When Sn migration by the interstitial mechanism in Ga2O3 in C2/m (β-phase, charge +4) is calculated with HSE06 hybrid DFT (remark: r2SCAN's barrier changed by +0.36 eV from the smaller supercell to the larger, so it may not be converged in the cell's size; In r2SCAN a form with the displaced host atom further from the guest, or the host further rearranged, lies up to 0.5 eV below the lowest compact form), the migration barrier E$_{m}$ in the [0 0 1] direction is 1.05 eV.